compound & symmetry & system & theory & remark & maximum PF/τ at room temperature [×10¹⁰ W/(m K² s)] & maximum PF/τ at 600 K [×10¹⁰ W/(m K² s)] & maximum PF/τ at 900 K [×10¹⁰ W/(m K² s)] \\
\hline
LaMg$_3$Bi$_3$ & #148 & electron carriers & HSE06 + spin-orbit coupling & - & 29 & 44 & 56 \\
Lu$_2$Si$_2$O$_7$ & #96 & electron carriers & HSE06 + spin-orbit coupling & - & 2.8 & 7.2 & 12 \\
orthorhombic perovskite CaTiO$_3$ & - & hole-type charge carriers & r²SCAN + spin-orbit coupling & - & 31 & 48 & 55 \\
Ru$_2$Ge$_3$ & #60 & hole-type charge carriers & r²SCAN + spin-orbit coupling & The undoped crystal's own electrons and holes change the coefficient by 10 μV/K or more up to 10¹⁸ per cm³ at 600 K and up to 10¹⁹ at 900 K, and the second set's often at heavier doping and lower temperature too. Those values hang on the gap, and on giving electrons and holes the same relaxation time. In the DFT code and without spin-orbit coupling, HSE06 gives these bands a gap of 0.87 eV & 2.5 & 6.5 & 11 \\
Ag2BeGeS4 & I-4 & holes & r²SCAN + spin-orbit coupling & - & 38 & 54 & 57 \\
Ba$_2$LaBiO$_6$ & #12 & hole-type charge carriers & r²SCAN + spin-orbit coupling & - & 21 & 31 & 36 \\
Y$_2$Zr$_2$O$_7$ & #227 & electron carriers & HSE06 + spin-orbit coupling & - & 3.4 & 8.8 & 15 \\
BiSb3Te6 & Cm & electrons & HSE06 + spin-orbit coupling & - & 5.7 & 16 & 28 \\